formula; space group; system; functional; result
Ga₂SbSe₄; P4/nnc; -; r2SCAN+rVV10; "m_h (∥ ab) 1.5 m_e; hole eff. mass (c direction) 5.2 m_e"
Ag₂PdLa₅; Pbam; -; r²SCAN; "plasma energy 2.15 eV; root-mean-square Fermi velocity 2.17 ×10⁵ m/s; bulk resistivity × electron mean free path 24.8 ×10⁻¹⁶ Ω m²; plasma frequency along the direction where it is lowest 1.79 eV; ω_p,max 2.49 eV; best-axis ρλ 19.9 ×10⁻¹⁶ Ω m²"
SnInPd₄Mn₂; R3̄m; ferromagnetic (101̄0) planes stacked antiferromagnetically; r²SCAN; "electronic DOS in a window of about ±0.4 eV centered on the Fermi energy 0.417 states/eV per atom; largest local magnetic moment (spin contribution) 4.072 μ_B"
Ge₂SeTe; R3m; uniaxially strained by +1.5% along [11̄00]; r2SCAN0; calculated bandgap energy 1.03 eV
NiFe₃P₁₀S₂; P1̄; -; HSE06 with spin-orbit coupling; "E_g (HSE06+SOC) 0.23 eV; signed inversion gap at the HSE06 level (positive if normal, negative if inverted) 0.31 eV"
Fm-3m NaCl(100) on I-42d AgGaTe2(103), fit 2; -; -; r2SCAN+rVV10; "work of separation (WoS) 0.158 J m-2; shortest interatomic distance across the interface 2.72 Å; interfacial dipole shift -0.541 eV"
Re₄ZrN₈; P6₃/mmc; -; r²SCAN; heat of formation -0.45 eV per atom
Al₅RhCa; P4/mmm; Zr-on-Ca substitution, substituted fraction x = 1/4; PBEsol; electronic DOS in a window of about ±0.4 eV centered on the Fermi energy 0.300 states/eV per atom